DFT results

With HSE06+D3, we obtain for LiFePO4 (Pnma) (remark: D3 may have made this false) a spin magnetic moment μ$_{S}$ on the iron atom of 3.44 μ_B. Measurements on it find an ordered moment of 3.8 μB (olivine, for Fe, neutron diffraction).
With LDA, we obtain for orthorhombic YFeO3 (Pnma) a spin magnetic moment μ$_{S}$ on the iron atom of 0.81 μ_B.